Calculated properties

According to DFT (PBEsol), InCo (Pm-3m) has a unit cell volume of 29.08 Å³ and a number of atoms in the cell of 2.

At the DFT (PBEsol) level, SmRh (Pm-3m) shows a unit cell volume of 39.91 Å³, a number of formula units Z of 1 and a volume per atom of 19.96 Å³.

At the PET-OMat-S (machine-learned potential) level, ScZrRuCo (P4mm) shows a unit cell volume of 65.83 Å³ and a number of formula units Z of 1.

According to DFT-LDA, GaYN2 (P3m1) has a unit cell volume (4 atoms) of 57.25 Å³.

According to DFT (PBEsol), ordered In0.5Al0.5P0.5Sb0.5 (R3m) has a unit cell volume (hexagonal axes) of 647.3 Å³, a number of atoms in the cell of 24 and a volume per atom of 26.97 Å³.

At the r2SCAN+SOC level, copper germanide (Pm-3m) shows a unit-cell volume of 49.47 Å³, a number of formula units Z of 1 and a volume per atom of 12.37 Å³.

At the MACE-MPA-0 (machine-learned potential) level, RbMg4LaAs4 (P2/m) shows a unit cell volume of 261.3 Å³, a number of atoms in the cell of 10 and a volume per atom of 26.13 Å³.

According to r2SCAN meta-GGA, InGaTe5 (I-4) has a unit cell volume (14 atoms) of 482.1 Å³.

At the OFR2 level, W4Si3C (Fmm2) shows a conventional cell volume of 440.3 Å³ and a number of formula units Z of 4.

According to PET-OMATPES (a learned potential that was trained on r2SCAN), at its own relaxed structure and not DFT's, La5Ge3 (P63/mcm) has a cell volume V (16 atoms) of 489.9 Å³.

At the MACE-MPA-0 (machine-learned potential) level, InAlN2 (I-42d) shows a unit cell volume of 206.4 Å³ and a number of formula units Z of 4.

According to DFT (PBEsol), TaSi4CGe4 (R3m) has a volume of the unit cell (hexagonal axes, 30 atoms) of 587.9 Å³ and a volume per atom of 19.60 Å³.

According to r2SCAN+rVV10, Tl4Y3PuSe8 (R-3m) has a unit cell volume (hexagonal axes) of 1386 Å³ and a number of formula units Z of 3.

According to HSEsol, RbNbS3 (P63mc) has a unit-cell volume (Z = 2) of 258.6 Å³ and a volume per atom of 25.86 Å³.

According to PET-OMAD-S (machine-learned potential), Cu2GaBS4 (I-4) has a cell volume V of 255.0 Å³ and a number of atoms in the cell of 16.

At the PBE+D4 level, Cd2SSe (P3m1) shows a unit cell volume of 107.8 Å³ and a number of atoms in the cell of 4.

According to r2SCAN+U, Sr2FeAlO6 (Fm-3m) has a conventional cell volume (40 atoms) of 432.4 Å³.

At the DFT-LDA level, ordered SnS0.5Se0.5 (Cm) shows a volume of the unit cell (32 atoms) of 780.2 Å³.

At the DFT (PBE) level, ordered GaAs0.25P0.75 (Amm2) shows a unit cell volume (16 atoms) of 344.7 Å³.

At the DFT (PBE) level, TaSi3C4 (Cm) shows a cell volume V of 172.9 Å³ and a number of atoms in the cell of 16.

At the PET-OMat-S (machine-learned potential) level, Pt2PSb2Cl (P21) shows a cell volume of 254.9 Å³, a number of atoms in the cell of 12 and a volume per atom of 21.24 Å³.

According to DFT (PBEsol), NaCd4As3 (R-3m) has a unit cell volume (hexagonal axes, Z = 3) of 572.8 Å³.

According to r2SCAN+rVV10, RhNb2O7 (Pnna) has a volume of the unit cell (Z = 4) of 457.6 Å³.

According to r2SCAN+rVV10, BaH2I (Amm2) has a volume of the conventional unit cell of 409.0 Å³ and a number of formula units Z of 4.